DFT results

Formula	Symmetry	Functional	Result
AlGaAsP	R3m	Boltzmann equation in r2SCAN	proportion of κ_L due to wave-like phonon tunnelling at 300 K (Boltzmann equation, r2SCAN) 0.13 %; κ_L anisotropy (max/min) at 300 K from the r²SCAN phonon BTE 1.14; minimum over directions of the lattice thermal conductivity κ_l at 300 K from r2SCAN Boltzmann transport 45.21 W/m·K; average phonon linewidth-to-frequency ratio at 300 K from the Boltzmann transport equation with r2SCAN 0.47 %; direction-averaged lattice contribution to the thermal conductivity at 300 K from Boltzmann transport theory at the r2SCAN level 49.45 W/m·K
SnBi4Te7	P-3m1	Boltzmann equation in r2SCAN+rVV10	proportion of κ_L due to wave-like phonon tunnelling at 300 K (Boltzmann equation, r2SCAN) 13.79 %; κ_L anisotropy (max/min) at 300 K from the r²SCAN phonon BTE 2.89; minimum over directions of the lattice thermal conductivity κ_l at 300 K from r2SCAN Boltzmann transport 0.57 W/m·K; average phonon linewidth-to-frequency ratio at 300 K from the Boltzmann transport equation with r2SCAN 2.51 %; direction-averaged lattice contribution to the thermal conductivity at 300 K from Boltzmann transport theory at the r2SCAN level 1.30 W/m·K
SnKO2	P-1	Boltzmann equation in r2SCAN+rVV10	proportion of κ_L due to wave-like phonon tunnelling at 300 K (Boltzmann equation, r2SCAN) 9.26 %; κ_L anisotropy (max/min) at 300 K from the r²SCAN phonon BTE 3.26; minimum over directions of the lattice thermal conductivity κ_l at 300 K from r2SCAN Boltzmann transport 1.29 W/m·K; average phonon linewidth-to-frequency ratio at 300 K from the Boltzmann transport equation with r2SCAN 2.65 %; average lattice thermal conductivity at 300 K (r2SCAN+rVV10) 2.39 W/m·K
K2CdO2	Pbcn	Boltzmann equation in r2SCAN	proportion of κ_L due to wave-like phonon tunnelling at 300 K (Boltzmann equation, r2SCAN) 16.00 %; κ_L anisotropy (max/min) at 300 K from the r²SCAN phonon BTE 1.76; minimum over directions of the lattice thermal conductivity κ_l at 300 K from r2SCAN Boltzmann transport 1.37 W/m·K; average phonon linewidth-to-frequency ratio at 300 K from the Boltzmann transport equation with r2SCAN 5.60 %; direction-averaged lattice contribution to the thermal conductivity at 300 K from Boltzmann transport theory at the r2SCAN level 1.85 W/m·K; r²SCAN κ_l,avg at T = 300 K and grain size d = 20 nm 1.05 W/m·K
TeSeBr	P-1	Boltzmann equation in r2SCAN+rVV10	proportion of κ_L due to wave-like phonon tunnelling at 300 K (Boltzmann equation, r2SCAN) 9.19 %; average phonon linewidth-to-frequency ratio at 300 K from the Boltzmann transport equation with r2SCAN 4.46 %
CrSiS3	R-3	Boltzmann equation in r2SCAN+rVV10	proportion of κ_L due to wave-like phonon tunnelling at 300 K (Boltzmann equation, r2SCAN) 0.00 %; average frequency-normalised phonon broadening at 300 K from r2SCAN including dispersion interactions 0.4 %
MgAl2SiN4	I-42m	Boltzmann equation in r2SCAN	proportion of κ_L due to wave-like phonon tunnelling at 300 K (Boltzmann equation, r2SCAN) 0.15 %; κ_L anisotropy (max/min) at 300 K from the r²SCAN phonon BTE 1.06; minimum over directions of the lattice thermal conductivity κ_l at 300 K from r2SCAN Boltzmann transport 118.72 W/m·K; average phonon linewidth-to-frequency ratio at 300 K from the Boltzmann transport equation with r2SCAN 0.23 %; average κ_L (r2SCAN, 300 K) 123.3 W/m·K
ordered Mg0.5Hg0.5Te	P-4m2	Boltzmann equation in r2SCAN	proportion of κ_L due to wave-like phonon tunnelling at 300 K (Boltzmann equation, r2SCAN) 4.23 %; κ_ph anisotropy (most conductive over least conductive direction) at T = 300 K in r2SCAN 1.34; lowest directional κ_L at 300 K (r2SCAN) 1.11 W/m·K; mean relative phonon linewidth at 300 K (r2SCAN) 4.2 %; direction-averaged lattice contribution to the thermal conductivity at 300 K from Boltzmann transport theory at the r2SCAN level 1.37 W/m·K
Y2TeO6	P2_12_12_1	Boltzmann equation in r2SCAN	proportion of κ_L due to wave-like phonon tunnelling at 300 K (Boltzmann equation, r2SCAN) 8.20 %; κ_L anisotropy (max/min) at 300 K from the r²SCAN phonon BTE 1.11; minimum over directions of the lattice thermal conductivity κ_l at 300 K from r2SCAN Boltzmann transport 4.16 W/m·K; mean relative phonon linewidth at 300 K (r2SCAN) 1.6 %; average κ_L (r2SCAN, 300 K) 4.34 W/m·K